First-principles data

dicobalt carbide (Pnnm, No. 58) was studied in DFT (r2SCAN), where its cobalt electric field gradient (Vzz) equals -0.99 ×10²¹ V/m², its asymmetry parameter of the electric field gradient at Co equals 0.48, its modulus of the cobalt nuclear quadrupole coupling e²Qq/h equals 10.0 MHz, its highest nuclear quadrupole resonance frequency of cobalt equals 2.09 MHz, its carbon electric field gradient (Vzz) equals 0.77 ×10²¹ V/m² and its asymmetry parameter of the electric field gradient at C equals 0.79. FeAlW2O8 (P-1) was studied in r²SCAN+U, where its elastic modulus c24 equals -8.7 GPa, its elastic modulus c25 equals -23.0 GPa, its elastic modulus c26 equals -13.4 GPa, its elastic modulus c34 equals -0.8 GPa, its elastic modulus c35 equals -24.0 GPa and its elastic modulus c36 equals 1.6 GPa. AlCrSbO6 (P42nm, No. 102) was studied in r²SCAN+U and HSE06 (remark: signs depend on the cell's orientation), where its piezoelectric strain constant d15 equals 0.8 pC/N, its piezoelectric strain constant d31 equals -0.1 pC/N and its piezoelectric strain constant d33 equals 0.3 pC/N. LiAgNaTaTe4 (P222, No. 16) was studied in DFT (r2SCAN), where its mass density equals 4.281 g/cm^3, its mean nearest-neighbor separation equals 2.735 Å, its a equals 6.301 Å, its b lattice parameter equals 6.731 Å, its unit cell dimension c equals 7.583 Å and its mean distance d_avg of the 4 nearest atoms from the Na site equals 3.111 Å. Within r²SCAN+U, BaTi4O6 (Pmm2, No. 25) is found to have a K/G of 1.77, a longitudinal sound velocity vL of 7.62 km s⁻¹, a transverse speed of sound of 4.33 km s⁻¹, a vm of 4.81 km s⁻¹, a Debye temperature of 622 K and a minimum lattice thermal conductivity of 1.7 W m-1 K-1. Hf2FeGe (P21/m) was studied in r²SCAN+SOC, where its Fe orbital magnetic moment (spin quantization axis along b) equals 0.062 μ_B. Mn3FeGe2 (Amm2, No. 38) was studied in DFT (r2SCAN), where its V/N equals 13.9 Å³ per atom. Rb2AgNbSe4 (Fddd, No. 70) was studied in r²SCAN+rVV10, where its energy above the convex hull equals 0.0 meV/atom, its cohesive energy (E_coh) equals 3.88 eV/atom and its mass density equals 4.52 g/cm^3. CaCu3O4 (Pm-3n, No. 223) was studied in DFT (r2SCAN), where its V/N equals 10.7 Å³ per atom. GaAl2B2N5 (Imm2, No. 44) was studied in DFT (r2SCAN), where its V/N equals 8.6 Å³ per atom. Rh3Zn (Cmmm, No. 65) was studied in DFT (r2SCAN), where its heat of formation equals -0.16 eV/atom. Within MACE-MPA-0 (machine-learned potential), YMn2Co2 (I4/mmm, No. 139) (-0.5% equibiaxial strain in (110)) is found to have an energy difference ΔE with respect to the unstrained lattice of 0.415 meV/atom and an average in-plane normal stress (+ tensile, − compressive) of -0.851 GPa.